First-principles data

r²SCAN predicts that TaMo (P4/nmm, tetragonal) has a cell volume of 133.4 Å³ and a number of atoms in the cell of 8.

r²SCAN gives D019 Mg3Al a cell volume (Z = 2) of 163.8 Å³ and a volume per atom of 20.48 Å³.

r2SCAN+D3(BJ) predicts that C6H16B2Cl4N2 (P-1, triclinic) has a cell volume (30 atoms) of 292.5 Å³.

GGA-PBEsol predicts that KNaTaNbS6 (P1) has a cell volume (10 atoms) of 221.3 Å³.